LaAgCu2F8 [I-4] by r²SCAN → elastic constant (C11) 127 GPa, elastic constant (C12) 85.1 GPa, elastic constant (C13) 39.1 GPa, elastic constant (C33) 37.9 GPa, elastic constant (C44) 12.8 GPa, elastic constant (C66) 43.5 GPa
(100) Zn$_2$Ni$_3$O$_8$ surface [C2/m], outermost layer Zn, subsurface 4 O by r²SCAN+U → outer atoms move out from slab middle (Zn) -0.76 Å
Rb$_2$CuCoCl$_6$ [C2/m] by r²SCAN+U → field gradient Vzz (Rb) 0.53 ×10²¹ V/m², field gradient's asymmetry (Rb) 0.03, quadrupole coupling size (Rb) 1.70 MHz, highest NQR line (Rb) 0.851 MHz, field gradient Vzz (Cu) -11.8 ×10²¹ V/m², field gradient's asymmetry (Cu) 0.00
Rb2TlSbF6 [R3] by r²SCAN → mean electron mass 0.83 m_e
ordered In$_{0.75}$Al$_{0.25}$P [P-4m2] by GGA-PBEsol → lowest optical phonon at the zone centre (negative if imaginary) 59.65 cm⁻¹, mean lattice thermal conductivity at 300 K 29.71 W/(m K), lattice thermal conductivity across the c axis at 300 K 32.86 W/(m K), lattice thermal conductivity along the c axis at 300 K 23.41 W/(m K), mean lattice thermal conductivity at 300 K with a single isotope of each element 29.80 W/(m K)
CaTaVIr$_2$ [I-4m2] by r²SCAN → elastic constant (C11) 232 GPa, elastic constant (C12) 134 GPa, elastic constant (C13) 121 GPa, elastic constant (C33) 230 GPa, elastic constant (C44) 49.6 GPa, elastic constant (C66) 64.2 GPa
cubic GaAs(110) deposited on fluorite CaF$_2$(110) by r²SCAN+rVV10 with HSE06 band edges → valence offset (film less substrate) 6.35 eV, conduction offset (film less substrate) -1.84 eV
K$_4$ZnGa$_{12}$P$_{10}$ [I-43m] by HSE → calculated band gap 1.53 eV
Sr$_2$MgTe$_3$ [Pnma] by r²SCAN+rVV10 → mean electron mass 0.42 m_e
AgAlTeSe [Cc] by r²SCAN + SOC → undoped Seebeck coefficient (900 K) -716 μV/K
RaZnAsF [P4/nmm] by r²SCAN → isochoric specific heat at 298 K 0.248 J/(g K)
In4Ga2P3As3 [P3m1], at 3 GPa by r²SCAN → lowest optical phonon at the zone centre (negative if imaginary) 30.97 cm⁻¹
BaMg$_2$P$_2$ [P-3m1], substitutional K on the Ba site, under the most favorable growth conditions for the defect by r²SCAN+rVV10 with HSE06 band edges → formation energy with Fermi level at valence band top (charge 0) 0.95 eV, formation energy with Fermi level at valence band top (charge -1) 0.99 eV
ordered Mg$_{0.5}$Cd$_{0.5}$O [Cm] by r²SCAN + SOC → undoped Seebeck coefficient (900 K) -668 μV/K
K$_5$H$_4$F [R-3m] by AM05 → volume 22.0 Å³/atom
MgTiI$_4$ [P2/m] by r²SCAN+U+rVV10 → energy above hull 0.0 meV/atom, density 4.64 g/cm³, formation energy with spin-orbit coupling -1.103 eV/atom
CaHfGeO5 [C2/c], +1% biaxial strain in the (001) plane by r²SCAN → lowest optical phonon at the zone centre (negative if imaginary) 28.78 cm⁻¹, mean electronic relative permittivity 3.519, long-wavelength refractive index (mean over directions) 1.876
Bi2CoGaO6 [Cm] by r²SCAN+U → sizes of spin moments (with spin-orbit coupling, Co) 2.76 μB
Hf$_4$InSnC$_2$ [P-6m2] by r²SCAN → field gradient Vzz (C) 0.14 ×10²¹ V/m², field gradient's asymmetry (C) 0.00
Ba$_2$WO$_5$ [Pnma], vacant Ba site, 4c (0.02, 0.25, 0.21) by r²SCAN with HSE06 band edges (remark: further charges may be stable) → transition level above valence band (+2/0) 0.92 eV, transition level below conduction band (+2/0) 3.33 eV, transition level above valence band (0/-2) 1.06 eV, transition level below conduction band (0/-2) 3.19 eV
CdHgZn2Te3Se [Cm] by MACE-MPA-0+D3(BJ) (machine-learned potential) → bulk modulus 46 GPa
KIn$_4$I$_5$ [I4/m] by r²SCAN+rVV10 → energy of formation -0.91 eV/atom
SrCuN [C2/c] by r²SCAN → shear modulus 33.8 GPa, Young's modulus 87.1 GPa, Poisson ratio 0.29, density 5.08 g/cm³, hydrostatic bulk modulus 68.3 GPa, universal anisotropy index 0.14
(TiO$_2$)$_{0.824}$(Nb$_2$O$_5$)$_{0.176}$ glass by r²SCAN+rVV10 (remark: a learned potential made the glass) → density 4.05 g/cm³